First-principles data

formula, space group, functional, result
rhombohedral RbTl2UI6, "R3, rhombohedral", r2SCAN+U shifted to the HSE06 gap, ordinary refractive index at 589 nm 2.06; index of refraction for c-polarized light (589 nm) 2.04
rhombohedral Sc7O2N5, "R-3m, rhombohedral", r²SCAN, energy width ΔE of the transparent range above the lowest plasmon resonance 1.17 eV; width of the spectral range with hyperbolic behavior 0.00 eV; C* value in CIELAB colour space 43; L* value 37; a* 43; colour coordinate b* -2